Simulation summary

At the PBEsol level, CuV4S8 [F-43m] shows a calculated density of 4.17 g/cm³ and an electronic DOS g(E_F) of 0.84 per eV per atom.

At the r2SCAN level, Na3FeV2O8 [P-3] shows a calculated density of 3.36 g/cm³, an E_compound − E_competing phases of 28 meV per atom and an energy of cohesion of 5.15 eV/atom.

At the r2SCAN level, ZrTa2CoB6 [Amm2] shows a calculated density of 9.86 g/cm³, an energy of cohesion of 7.05 eV/atom and an electronic DOS g(E_F) of 0.24 per eV per atom.

According to r2SCAN+rVV10, RbW4S8 [P-6m2] has a calculated density of 5.91 g/cm³, an E_compound − E_competing phases of 39 meV per atom, an energy of cohesion of 5.45 eV/atom and an electronic DOS g(E_F) of 0.27 per eV per atom.

At the r2SCAN level, Mn2InAsTe [I4mm] shows a calculated density of 5.41 g/cm³ and an energy of cohesion of 3.16 eV/atom.

According to r2SCAN, Zn3MnS4 [P3m1] has a calculated density of 3.93 g/cm³, an E_compound − E_competing phases of 11 meV per atom and an energy of cohesion of 3.44 eV/atom.

According to PBE, NaGaTe2 [I4/mcm] has a calculated density of 4.89 g/cm³, an E_compound − E_competing phases of 6 meV per atom and an energy of cohesion of 2.72 eV/atom.

At the PBE level, Tl3Lu2Br9 [P-3m1] shows a calculated density of 5.49 g/cm³, an E_compound − E_competing phases of 43 meV per atom and an energy of cohesion of 3.31 eV/atom.